According to r2SCAN shifted to the HSE06 gap, Pb4MgTiNb2O12 (Pmm2) has an index of refraction along a at a wavelength of 589 nm of 2.50, a refractive index n along [010] at λ = 589 nm of 2.48 and a refractive index nc at 589 nm of 2.43.
At the r2SCAN shifted to the HSE06 gap level, RbTeF5 (Pnma, no. 62) shows an index of refraction along a at a wavelength of 589 nm of 1.49, a refractive index n along [010] at λ = 589 nm of 1.58 and a refractive index nc at 589 nm of 1.57.
According to r2SCAN shifted to the HSE06 gap, FePSe (P2_1/c, no. 14) has a refractive index n along [010] at λ = 589 nm of 4.46, a n(589 nm) at 8° from c of 4.52 and a n(589 nm) nearly ⊥ bc of 5.23.
According to r2SCAN+rVV10 shifted to the HSE06 gap, HoYNBr3 (C2/m, no. 12) has a refractive index at 589 nm for light polarized at 21° to a of 2.10, a refractive index n along [010] at λ = 589 nm of 2.13 and a n(589 nm) at 53° from c of 2.17.